r²SCAN+rVV10 with HSE06 band edges run on RhGeTe₃ [R3̄], selenium substitutional on tellurium, growth conditions most conducive to defect formation finished: defect formation energy ΔH_D,q (q = 0, E_F = E_V) = 0.27 eV, defect formation energy ΔH_D,q (q = -1, E_F = E_V) = 1.31 eV, defect formation energy ΔH_D,q (q = -2, E_F = E_V) = 2.43 eV
DFT (PBEsol) run on Sr₂Pd₂In₃ [C2/m], cadmium substitutional on indium (4-fold site), substitution level 1/12 finished: D(E) averaged from about 0.4 eV below to about 0.4 eV above E_F = 0.501 states/eV per atom
r²SCAN+rVV10 run on UBrCl₄ [P1̄] finished: magnetic moment = 0.00 Bohr magnetons per atom
r²SCAN+rVV10 run on PdF₄ [Cmce] finished: interband contribution to ε_2 at 3 eV = 2.4, interband contribution to ε_2 at 5 eV = 11
r2SCAN meta-GGA run on CaP₄O₁₁ [P2₁/c], (001)-oriented surface, outermost layer half a plane of O, subsurface half a plane of O and 2 O finished: shift of the outer O atoms toward the vacuum, relative to the slab midplane = 0.17 angstrom
r²SCAN+rVV10 run on PuI₄ [P1̄] finished: ionisation energy I of the free-standing layer = 6.52 eV, single-layer electron affinity = 6.11 eV, layer thickness between outermost atomic planes = 5.21 angstrom, interlayer spacing in the crystal = 7.31 angstrom, min. interlayer contact length = 3.98 angstrom
r²SCAN with spin–orbit coupling run on Ba₂GeSe₂S₂ [P2₁/m], electron carriers finished: maximum PF/τ at 300 K = 4.4 ×10¹⁰ W/(m K² s), maximum PF/τ at 600 K = 12 ×10¹⁰ W/(m K² s), maximum PF/τ at 900 K = 19 ×10¹⁰ W/(m K² s)
r2SCAN meta-GGA run on LiBa₂AlGe₂ [Ibam] finished: electric field gradient V_zz at Li = 0.07 ×10²¹ V/m², EFG asymmetry parameter η at the Li site = 0.38, Li quadrupolar coupling constant C_Q (absolute value) = 0.067 MHz, highest nuclear quadrupole resonance frequency of lithium = 0.034 MHz, electric field gradient V_zz at Ba = 4.10 ×10²¹ V/m², EFG asymmetry parameter η at the Ba site = 0.75
r2SCAN meta-GGA run on HfPd₅As [P4/mmm] finished: electric field gradient V_zz at Hf = -0.50 ×10²¹ V/m², EFG asymmetry parameter η at the Hf site = 0.00, Hf quadrupolar coupling constant C_Q (absolute value) = 40.8 MHz, highest nuclear quadrupole resonance frequency of hafnium = 8.73 MHz, electric field gradient V_zz at As = 6.79 ×10²¹ V/m², EFG asymmetry parameter η at the As site = 0.00
r2SCAN meta-GGA run on Ca3Ni2Si4 [C2/m] finished: avg. Bader charge (Ca) = 1.36 e, avg. Bader charge (Ni) = -0.97 e, avg. Bader charge (Si) = -0.53 e
r2SCAN meta-GGA run on TiNbZn [Fmm2] finished: Nb quadrupolar coupling constant C_Q (absolute value) = 21.1 MHz, highest nuclear quadrupole resonance frequency of niobium = 3.36 MHz, electric field gradient V_zz at Zn = -6.07 ×10²¹ V/m², EFG asymmetry parameter η at the Zn site = 0.23, Zn quadrupolar coupling constant C_Q (absolute value) = 17.9 MHz, highest nuclear quadrupole resonance frequency of zinc = 5.31 MHz
r2SCAN meta-GGA run on Ta₄Nb₄Mo [I4/mmm] finished: nearest-neighbour bond length d(Ta–Mo) = 2.79 angstrom, d_NN(Nb–Nb) = 2.82 angstrom
r2SCAN meta-GGA run on zinc-blende InP, complex of an interstitial hydrogen atom and an oxygen substitutional on phosphorus finished: complex binding energy (O_P¹⁺ + Hᵢ¹⁺ → (O_P–Hᵢ)²⁺, isolated defects minus complex) = 0.52 eV
r²SCAN+rVV10 run on SrHgPaCl6 [P-31c] finished: formation energy relative to the convex hull = 136 meV atom⁻¹, E_coh = 4.05 eV/atom, ρ_calc = 3.75 g/cm³, E_form (SOC) = -2.105 eV/atom
r²SCAN+rVV10 run on Ag₂CdSnTe₃S [Cm], for T = 300 K finished: cubic anharmonicity of the forces at classical thermal amplitudes as a percentage of the harmonic term = 25, percentage of the inverse lifetime of heat-carrying phonons due to four-phonon collisions = 29, Wigner coherence term as a percentage of total κ_L = 13
r²SCAN+rVV10 run on ZrO₂-HfO₂-SiO₂-La₂O₃ glass (molar ratio 44.9:27.8:20.3:7) (remark: a learned potential made the glass) finished: volumetric mass density = 5.957 g/cm³, modulus of elasticity = 106.021 GPa, mean coordination of the cations = 5.956, average bond length d_avg = 2.122 angstrom, ΔE_form = -3.550 eV/atom